PET-OMat-S+D3(BJ) (machine-learned potential) run on Ti3Pt2NiGe3 (space group P3m1) finished: cell volume V = 148.2 Å³, number of atoms in the cell = 9